Formula, Space group, Functional, Result
GeHfO8Zr2, "P2/m, No. 10", DFT (PBE), cell volume V (12 atoms) 146.1 Å³
AgAuPd2W2, "Imma, No. 74", MACE-MPA-0 (machine-learned potential), unit cell volume 392.7 Å³; number of formula units Z 4
Y7Mg13, P4/nmm, DFT (r2SCAN), unit-cell volume 1028 Å³; number of formula units Z 2; volume per atom 25.69 Å³
Ac2CGe2Sc2, "I4/mmm, No. 139", DFT (r2SCAN), unit-cell volume (Z = 2) 345.0 Å³; volume per atom 24.64 Å³
NbZn3Zr4, "P4/mmm, No. 123", DFT (r2SCAN), volume of the conventional unit cell (Z = 1) 151.6 Å³
LaLu2O6Y, "P4/mmm, No. 123", DFT (PBEsol), cell volume (10 atoms) 146.1 Å³
K2O9U3, "P4mm, No. 99", r2SCAN+U, unit cell volume 232.1 Å³; number of atoms in the cell 14
Ni2Bi2Sb, P63/mmc, DFT (r2SCAN), unit cell volume 217.0 Å³; number of formula units Z 2